Simulation summary

[HSE06+D3] BiCuOS (P4/nmm): net magnetic moment = 0.00 μB/formula unit
[r2SCAN meta-GGA] Ru2VSb (Fm-3m): net magnetic moment = 0.00 μB/formula unit